crystal & space group & method & result \\
\hline
PrFe$_{4}$P$_{12}$ & Im$\bar{3}$ & HSEsol & unit-cell volume 455.3 Å³; number of atoms in the cell 34; volume per atom 13.39 Å³ \\
IBrCl$_{2}$ & P$\bar{1}$ & rev-vdW-DF2 & cell volume 254.4 Å³; number of formula units Z 2 \\
BaMg4Ge2Si & P4/mmm & PET-MAD-S 1.6 (machine-learned potential) & unit cell volume (8 atoms) 186.0 Å³ \\
lithium tetrafluoroaurate & P4$_{2}$/m & DFT-r2SCAN & conventional cell volume (Z = 2) 174.0 Å³ \\
Sn2AsSe & R-3m & DFT-r2SCAN & cell volume V (hexagonal axes) 302.9 Å³; number of formula units Z 3 \\
YScN$_{2}$ & I4$_{1}$/amd & SevenNet-0 (machine-learned potential) & cell volume V (Z = 4) 211.4 Å³ \\
Li$_{2}$PdAl & F$\bar{4}$3m & DFT-r2SCAN & unit-cell volume 223.2 Å³; number of atoms in the cell 16 \\
BiTe$_{2}$O$_{5}$Cl & P4/mmm & r2SCAN+rVV10 & conventional cell volume (9 atoms) 130.1 Å³; volume per atom 14.46 Å³ \\
Al$_{3}$Ni$_{2}$ & R$\bar{3}$m & SevenNet-l3i5 (machine-learned potential) & volume of the conventional unit cell (hexagonal axes, Z = 3) 204.3 Å³ \\
NbRu$_{3}$Si$_{4}$ & R3 & BEEF-vdW & cell volume (hexagonal axes, Z = 3) 333.5 Å³; volume per atom 13.89 Å³ \\
Ag2AlGaSe4 & I-4 & DFT-r2SCAN & volume of the conventional unit cell (16 atoms) 395.3 Å³ \\
In$_{6}$P$_{2}$AsSb$_{3}$ & P3m1 & DFT-r2SCAN & unit cell volume 369.9 Å³; number of formula units Z 1 \\
NaAgBi2S4 & Imma & DFT-r2SCAN & unit-cell volume 736.6 Å³; number of formula units Z 4 \\
Ba$_{3}$Sr$_{3}$S$_{2}$Se$_{4}$ & C2 & optB88-vdW & unit cell volume (Z = 2) 775.4 Å³ \\
Sr$_{2}$STe & P4/mmm & DFT-PBEsol & volume of the unit cell 126.5 Å³; number of atoms in the cell 4 \\
Mg4Ni3 & C2/m & DFT-PBEsol & unit cell volume (14 atoms) 221.8 Å³ \\
Ti$_{3}$Ta$_{3}$Ge$_{4}$ & Amm2 & DFT-r2SCAN & unit cell volume 322.9 Å³; number of formula units Z 2 \\
LiHfRhPb & F$\bar{4}$3m & DFT-PBEsol & unit cell volume (16 atoms) 269.5 Å³ \\
Mg$_{2}$Pt$_{3}$Al & Cmmm & DFT-r2SCAN & unit cell volume 361.5 Å³; number of formula units Z 4; volume per atom 15.06 Å³ \\
SnSi$_{2}$O$_{6}$ & C222 & rigid-ion Morse (force field) & volume of the conventional unit cell (18 atoms) 302.6 Å³; volume per atom 16.81 Å³ \\
HfTa$_{4}$ & C2/m & optB86b-vdW & unit cell volume 185.9 Å³; number of formula units Z 2 \\
carborundum & Imm2 & DFT-r2SCAN & volume of the conventional unit cell (Z = 4) 90.27 Å³; volume per atom 11.28 Å³ \\
ZrTi$_{2}$N$_{3}$ & Immm & PET-MAD-S 1.6 (machine-learned potential) & volume of the unit cell (Z = 2) 125.8 Å³ \\
Ca$_{4}$TeSe$_{3}$ & R3m & DFT-r2SCAN & unit cell volume (hexagonal axes) 895.4 Å³; number of formula units Z 3 \\